Formula & Space group & Method & Result \\
\hline
Bi25 O40 V1 & C2 & DFT-r2SCAN & energy separation between the two highest valence bands 0.26 eV \\
C2 Cs1 F2 O6 Rb5 & Pm & DFT-PBEsol & enthalpy of formation -2.00 eV/atom \\
Cu1 Pd2 Y3 & P2₁/m & DFT-r2SCAN & G 25.8 GPa; E-modulus 70.1 GPa; Poisson's ratio (μ) 0.36; D_calc 6.80 g/cm³; B 82.0 GPa; universal elastic anisotropy (AU) 0.24 \\
Fd-3m MgCu2(100) on Ibam Ba2ZnSb2(010) & - & r2SCAN+rVV10 & minimum distance across the interface d_min 2.58 angstrom; interface dipole Δ 1.71 eV \\